[r2SCAN meta-GGA] cubic RhNiZnGa intermetallic (F-43m): cell volume (Z = 4) = 202.2 Å³
[AM05] orthorhombic tin lead oxide SnPbO3 (Amm2): cell volume (10 atoms) = 142.5 Å³